Calculated properties

crystal, symmetry, method, result
SrHfCu4Al2, P-6m2, r2SCAN meta-GGA, absorptive part of the interband relative permittivity at 0.5 eV 23; absorptive part of the interband relative permittivity at 0.75 eV 34; absorptive part of the interband relative permittivity at 1 eV 39; absorptive part of the interband relative permittivity at 1.25 eV 27; absorptive part of the interband relative permittivity at 1.5 eV 19; absorptive part of the interband relative permittivity at 2 eV 15
CeYO2I2, P4mm, r2SCAN+rVV10 shifted to the HSE06 gap, long-wavelength index of refraction 1.97; high-frequency relative permittivity 3.88; RI at 589 nm 2.00; Δn (long-wavelength limit) 0.087; birefringence at 589 nm 0.094; νd 43